amorphous tungsten-nickel-boron-phosphorus alloy (40 at.% W, 25 at.% Ni, 10 at.% B and 25 at.% P) by DFT-r2SCAN (remark: a learned potential made the glass; this method failed its lab check) → total thermal conductivity (T = 600 K) 7.73 W m-1 K-1
amorphous molybdenum-germanium alloy (79 at.% Mo and 21 at.% Ge) by DFT-r2SCAN (remark: a learned potential made the glass; some cells are partly ordered; this method failed its lab check) → total thermal conductivity (T = 600 K) 11.4 W m-1 K-1
amorphous zirconium-titanium-silicon alloy (56 at.% Zr, 33 at.% Ti and 11 at.% Si) by DFT-r2SCAN (remark: a learned potential made the glass; this method failed its lab check) → total thermal conductivity (T = 100 K) 1.89 W m-1 K-1, total thermal conductivity (T = 150 K) 2.66 W m-1 K-1, total thermal conductivity (T = 200 K) 3.40 W m-1 K-1, total thermal conductivity (T = 250 K) 4.13 W m-1 K-1, total thermal conductivity (T = 400 K) 6.35 W m-1 K-1, total thermal conductivity (T = 500 K) 7.85 W m-1 K-1
amorphous tungsten-niobium-boron alloy (57 at.% W, 12 at.% Nb and 31 at.% B) by DFT-r2SCAN (remark: a learned potential made the glass; this method failed its lab check) → total thermal conductivity (T = 600 K) 9.49 W m-1 K-1
amorphous copper-zirconium alloy (59 at.% Cu and 41 at.% Zr) by DFT-r2SCAN (remark: a learned potential made the glass; this method failed its lab check) → total thermal conductivity (T = 600 K) 9.51 W m-1 K-1
amorphous nickel-tungsten-boron alloy (50 at.% Ni, 22 at.% W and 28 at.% B) by DFT-r2SCAN (remark: a learned potential made the glass; this method failed its lab check) → total thermal conductivity (T = 600 K) 9.46 W m-1 K-1
amorphous calcium-zirconium-magnesium-phosphorus alloy (59 at.% Ca, 20 at.% Zr, 16 at.% Mg and 5 at.% P) by DFT-r2SCAN (remark: a learned potential made the glass; the alloy has partly unmixed; this method failed its lab check) → total thermal conductivity (T = 100 K) 2.03 W m-1 K-1, total thermal conductivity (T = 150 K) 2.91 W m-1 K-1, total thermal conductivity (T = 200 K) 3.78 W m-1 K-1, total thermal conductivity (T = 250 K) 4.64 W m-1 K-1, total thermal conductivity (T = 400 K) 7.24 W m-1 K-1, total thermal conductivity (T = 500 K) 8.97 W m-1 K-1